First-principles data

Na2HPO3·5H2O (space group Pmn21) by r2SCAN and r2SCAN+rVV10 → static relative permittivity 4
Ba2SrTiSn2O9 (space group P-3m1) by r2SCAN+D3(BJ)-ATM → static relative permittivity 34
Ni₅O₈ (space group R-3m) by r2SCAN+U and HSE06 → static relative permittivity 11
VLuYAsO₈ (space group I-4m2) by DFT (PBEsol) → static relative permittivity 11
GaCd₂AgSe₄ (space group I-42m) by r2SCAN and r2SCAN+rVV10 → static relative permittivity 10
AlBN2 (space group R3m) by DFT (PBEsol) → static relative permittivity 10
TiSSe (space group I2₁2₁2₁), -1% uniaxial strain along [010] by DFT (PBEsol) → static relative permittivity 13
AgRbC₂ (space group P4₂/mmc) by DFT (PBEsol) → static relative permittivity 7
BaB2SnO6 (space group R-3), -0.5% biaxial strain in the (0001) plane by r2SCAN meta-GGA → static relative permittivity 10; vs experiment: unstrained BaB2SnO6 (R-3): static permittivity = 8.5 (low-temperature cofired ceramic)
Sc₄Rb₃CsS₈ (space group R3m) by DFT (PBEsol) → static relative permittivity 15
GaInCu₂Te₄ (space group I-4) by r2SCAN and r2SCAN+rVV10 → static relative permittivity 14
Mg₂SiO₄ (space group Fd-3m) by r2SCAN+U → static relative permittivity 8; vs experiment: Mg2SiO4 (forsterite, Pnma): static permittivity = 6.3 (at 1 MHz)
CsClF₆ (space group R-3), -0.8% biaxial strain in the (0001) plane by DFT (PBEsol) → static relative permittivity 9
SnP₂Se₆ (space group R3) by r2SCAN and r2SCAN+rVV10 → static relative permittivity 12
CsC₂N₅ (space group C2/c) by r2SCAN meta-GGA → static relative permittivity 5
MgSeF6 (space group P21/c) by r2SCAN meta-GGA → static relative permittivity 10
BiY₃O₇ (space group P-1) by r2SCAN meta-GGA → static relative permittivity 18
FeCaBaN₂ (space group C2/m) by r2SCAN and HSE06 → static relative permittivity 14
FeN₄H₁₀S₂O₈ (space group P-1) by r2SCAN+U+rVV10 and HSE06 → static relative permittivity 6
Rh2O3(II)-type In₂O₃, +0.75% uniaxial strain along [010] by r2SCAN+D4 → static relative permittivity 13
SrBa₂Cl₆ (space group P-62m) by DFT (PBEsol) → static relative permittivity 10
Na₂TeO₄ (space group I-42m) by DFT (PBEsol) → static relative permittivity 4
V₂InO₆ (space group P-1) by r2SCAN+U and HSE06 → static relative permittivity 22
HfZn₂O₄ (space group P4₁22) by r2SCAN0 → static relative permittivity 14
SnCr₂SrO₆ (space group R3) by r2SCAN+U and HSE06 → static relative permittivity 12
LaCO₃F (space group P-62m) by r2SCAN meta-GGA → static relative permittivity 13
In₄ZnP₄S (space group R3m) by r2SCAN and r2SCAN+rVV10 → static relative permittivity 12
NiK₂F₆ (space group Fm-3m) by r2SCAN+U → static relative permittivity 5
sulvanite-type TaCu₃Se₄ by r2SCAN+rVV10 → static relative permittivity 7
AsPO₅ (space group P2₁2₁2₁) by r2SCAN+rVV10 → static relative permittivity 8
AgAlO2 (space group P63/mmc), +0.75% biaxial strain in the (11-20) plane by GAM → static relative permittivity 11